Calculated properties

Within r²SCAN, Ta₂NbSe₂ [I4/mmm] is found to have a current spin polarization (I_maj − I_min)/(I_maj + I_min) of 0.0 %, a smallest principal plasma frequency of 1.76 eV, a largest principal value of the plasma frequency tensor of 5.28 eV, a ρλ of 18.2 10⁻¹⁶ Ω m², a ρ × λ (best axis) of 12.8 10⁻¹⁶ Ω m² and a resistivity × electron MFP, worst axis of 109.0 10⁻¹⁶ Ω m².
Within r²SCAN's bands with HSE06's correction to the gap (with spin-orbit coupling), SmAgSe₂ [P3m1] (temperature: 300, carriers: holes, doping: 19) (remark: 4f levels left out) is found to have a calculated E_gap with SO coupling of 2.32 eV.
Within PBEsol with the coupling to phonons, LiCoNbSe₄ [R3m] is found to have a γ of 17.81 mJ/(mol K²).
Ac₂CoMnO₆ [Fm3̄m] (double counting: following, kelvin: 600) was studied in PBEsol+DMFT at 600 K, where its minimum of the magnetic-ion character at the VBM and at the CBM (DMFT, 0 if gapless or if the gap is set by a wide band) equals 30 %.